Computed values

According to HSE06 hybrid DFT, the Ga_Si–Cᵢ complex in elemental silicon-I (remark: the host may rearrange around Ga_Si–C_i(+1)) has a binding energy (positive if they attract) (Ga_Si(-1) + C_i(+1) + h⁺ → Ga_Si–C_i(+1)) of 1.23 eV. At the PBE0 level, Cl on O's site next to Li on Zn's site in wurtzite ZnO in P63mc (remark: Li_Zn probably holds its hole too weakly here) shows a binding energy (positive if they attract) (Cl_O(+1) + Li_Zn(-1) → Cl_O–Li_Zn(0)) of 0.91 eV. According to r2SCAN meta-GGA, the Mg_Zr–Nb_Zr complex in m-zirconium oxide has a binding energy (positive if they attract) (Mg_Zr(-2) + Nb_Zr(+1) → Mg_Zr–Nb_Zr(-1)) of 0.53 eV, a binding energy (positive if they attract) (Mg_Zr(-2) + Nb_Zr(0) → Mg_Zr–Nb_Zr(-2)) of 0.11 eV and a binding energy (positive if they attract) (Mg_Zr(-2) + Nb_Zr(-1) → Mg_Zr–Nb_Zr(-3)) of -0.27 eV. At the HSE06 hybrid DFT level, As on Si's site next to interstitial O in 4H-SiC in P63mc shows a binding energy (positive if they attract) (Fermi level at the valence band's top) of -0.30 eV, a binding energy (positive if they attract) (Fermi level at mid-gap) of 0.07 eV, a binding energy (positive if they attract) (Fermi level at the conduction band's bottom) of 0.72 eV and a binding energy (positive if they attract) (between neutral defects) of 0.21 eV. At the HSE06 hybrid DFT level, the B_Si–V_O complex in hafnon (hafnium orthosilicate) shows a binding energy (positive if they attract) (B_Si(0) + v_O(+2) → B_Si–v_O(+2)) of 1.99 eV, a binding energy (positive if they attract) (B_Si(-1) + v_O(+2) → B_Si–v_O(+1)) of 3.00 eV, a binding energy (positive if they attract) (B_Si(-1) + v_O(+1) → B_Si–v_O(0)) of 1.76 eV and a binding energy (positive if they attract) (B_Si(-1) + v_O(0) → B_Si–v_O(-1)) of -0.81 eV. At the PBE0 level, the Ca_Ga–N_O complex in monoclinic gallia shows a binding energy (positive if they attract) (Ca_Ga(-1) + N_O(+4) → Ca_Ga–N_O(+3)) of 1.55 eV, a binding energy (positive if they attract) (Ca_Ga(-1) + N_O(0) → Ca_Ga–N_O(-1)) of -0.52 eV and a binding energy (positive if they attract) (Ca_Ga(-1) + N_O(-1) → Ca_Ga–N_O(-2)) of -0.98 eV. According to HSE06 hybrid DFT, F on O's site next to Y on Sn's site in alpha-SnO in P4/nmm (remark: F_O–Y_Sn(0) has rearranged away from the named sites) has a binding energy (positive if they attract) (Fermi level at the conduction band's bottom) of 0.77 eV and a binding energy (positive if they attract) (between neutral defects) of 0.77 eV. At the r2SCAN meta-GGA level, the Zr_Hf–V_Hf complex in monoclinic hafnium dioxide in #14 (remark: the host may rearrange around Zr_Hf–v_Hf(0); the host may rearrange around v_Hf(0)) shows a binding energy (positive if they attract) (Zr_Hf(0) + v_Hf(0) → Zr_Hf–v_Hf(0)) of 0.04 eV.